Calculated properties

* YCuH₂ (space group P6̄m2, hexagonal): DFT-r2SCAN unit cell volume (Z = 1) 50.92 Å³, volume per atom 12.73 Å³
* LaCdAsTe (space group P-3m1): r²SCAN+rVV10 cell volume 249.6 Å³, number of formula units Z 2, volume per atom 31.20 Å³